Calculated properties

Task: estimate the r²SCAN result for a (10-10)-oriented delta3-MoN surface (slab: large).
Answer: DFT-r2SCAN H2O adsorption energy -0.95 eV